- Tl3TaS4 (R32): r2SCAN volume of the unit cell (hexagonal axes, 48 atoms) 1632 Å³
- tetragonal zinc diphosphide (P4_32_12): r2SCAN volume of the unit cell 209.8 Å³, number of formula units Z 4